Computed values

When monoclinic As₄Ga₃In₃Sb₂ (space group Cm, monoclinic) is calculated with DFT (LDA), the unit-cell volume (24 atoms) is 642.6 Å³ and the volume per atom is 26.77 Å³.
When LiYSeTe (space group P3m1) is calculated with DFT (r2SCAN), the volume of the conventional unit cell is 113.4 Å³ and the number of formula units Z is 1.